Al$_3$GaP$_2$Sb$_2$ (P$\bar{4}$m2, no. 115) by PBEsol -> volume of the conventional unit cell 194.6 Å³, number of formula units Z 1
zabuyelite (Li2CO3) (C2/c) by PBE -> conventional cell volume 242.9 Å³, number of formula units Z 4
Pd3P2S8 (P-3m1) by rVV10 -> unit cell volume (Z = 1) 305.9 Å³
Ca$_4$SSb$_2$ (I4/mmm, no. 139) by LDA -> unit-cell volume 403.5 Å³, number of atoms in the cell 14, volume per atom 28.82 Å³
GeO$_3$Ti (R$\bar{3}$, no. 148) by r2SCAN+rVV10 -> cell volume (hexagonal axes) 413.7 Å³, number of atoms in the cell 30
tetragonal Cd1 Mo1 O6 Te1 (P$\bar{4}$2$_{1}$m, #113) by PBE+D3(BJ) -> unit cell volume 254.7 Å³, number of atoms in the cell 18
La$_4$Ru (I4$_1$/amd, no. 141) by r²SCAN -> cell volume 692.6 Å³, number of atoms in the cell 20
Pb2Zn2Se3Te (C2) by vdW-DF -> cell volume 559.9 Å³, number of atoms in the cell 16
CsLa3O4F2 (P-3m1) by HSE06 -> unit cell volume (Z = 1) 187.1 Å³
AlB$_2$Ga$_3$N$_6$ (Cm, no. 8) by PET-MAD-S 1.6 (machine-learned potential) -> volume of the unit cell (24 atoms) 222.7 Å³
AlAu$_4$Sn$_3$Sr$_2$ (P$\bar{4}$m2, no. 115) by r²SCAN -> unit cell volume 239.7 Å³, number of atoms in the cell 10, volume per atom 23.97 Å³
NbWS3Te (P3m1) by PBE+D3(BJ) -> unit cell volume 115.1 Å³, number of atoms in the cell 6, volume per atom 19.19 Å³
copper disulphide (CuS$_2$) (C2/m, no. 12) by r2SCAN+rVV10 -> unit-cell volume 295.4 Å³, number of formula units Z 6, volume per atom 16.41 Å³
bismuth silicon oxide (Bi$_{12}$SiO$_{20}$) (I23, no. 197) by rVV10 -> unit cell volume 1074 Å³, number of atoms in the cell 66, volume per atom 16.28 Å³
TiPtS4 (P2/m) by rev-vdW-DF2 -> cell volume V 113.5 Å³, number of formula units Z 1
CaO$_6$SnY$_2$ (P1, no. 1) by PBE -> volume of the conventional unit cell (Z = 2) 292.4 Å³
Al$_2$Ce$_2$GeSi (Imm2, no. 44) by PBE -> unit-cell volume 263.7 Å³, number of formula units Z 2, volume per atom 21.98 Å³
AlInN$_2$ (P3m1, no. 156) by PBE -> conventional cell volume (12 atoms) 158.8 Å³, volume per atom 13.23 Å³
MgMo2O4 (Fd-3m) by HSE06 -> conventional cell volume (56 atoms) 651.8 Å³
Al$_5$Ce$_4$Ni$_{15}$ (P2/m, no. 10) by r²SCAN -> volume of the conventional unit cell (24 atoms) 344.2 Å³
BaCuNiF7 (C2) by PBE+U -> unit cell volume 533.6 Å³, number of atoms in the cell 40, volume per atom 13.34 Å³
magnesium silver antimonide (MgAgSb) (F$\bar{4}$3m, no. 216) by LDA -> unit cell volume 262.3 Å³, number of formula units Z 4
CuAu2TaSe4 (P-42m) by r²SCAN -> unit cell volume 208.9 Å³, number of atoms in the cell 8, volume per atom 26.11 Å³
Cd$_5$MgSe$_3$Te$_3$ (P3m1, no. 156) by PBE+D3(BJ) (remark: doubtful: the cell isn't fully relaxed) -> volume of the conventional unit cell 378.3 Å³, number of formula units Z 1